Simulation summary

1. TbK2Cl5 (No. 62): r²SCAN (remark: 4f moments left out) net magnetic moment 0.00 μB per formula unit
2. ZrPbCl2 (No. 187): r2SCAN+rVV10 magnetic moment 0.00 μB/formula unit
3. PdNaGeH (No. 129): r²SCAN net moment 0.00 μB/formula unit
4. Tl2Mn(H2P2O7)2·2H2O (No. 2): r2SCAN+U total magnetic moment 5.00 μB per formula unit
5. Ti6PdGaN2 (Fm-3m): r²SCAN (remark: the magnetic order is undecided) total spin moment 1.67 μB per formula unit
6. ReCs2ClF6 (No. 12): r²SCAN total spin moment 2.0 μB per formula unit
7. LiIn3Ta2O6 (P63/mcm): r2SCAN+rVV10 magnetic moment 0.00 μB/formula unit
8. BaCoGaN2 (P21/c): r²SCAN net magnetic moment 2.0 μB per formula unit
9. BiAuCs2 (No. 67): r²SCAN total spin moment 0.00 μB/formula unit
10. Lu2NCl2 (No. 164): r2SCAN+rVV10 M_tot per f.u. 0.00 Bohr magnetons
11. BaFe2TiO6 (Cm): r2SCAN+U (remark: the magnetic order is undecided) total magnetic moment 2.0 μB per formula unit
12. Al6PtCo (No. 8): PBEsol (remark: another spin order may be lower) magnetic moment 0.86 μB/formula unit